Computed values

rMGGAC gives Mn2FeGe (space group F-43m) (remark: doubtful; other calculations of this phase find no net moment) a net moment of 1.76 μB per formula unit. r2SCAN+rVV10 gives LuScSb2 (space group P-3m1) a net moment of 0.00 μB per formula unit. rMGGAC gives FeZn2InN (space group P4/mmm) (remark: not the ground state) a net moment of 2.90 μB per formula unit. r2SCAN gives CuCl2 (space group I-42d) a net moment of 0.00 μB per formula unit.